DFT results

LiFePb$_{2}$O$_{6}$ (C2/c, monoclinic) by PBEsol (remark: not the ground state) => cell volume V (Z = 4) 530.3 Å³
Na$_{3}$LiTi$_{2}$O$_{6}$ (P3$_{1}$12, trigonal) by HSE06 => unit cell volume 372.2 Å³, number of atoms in the cell 36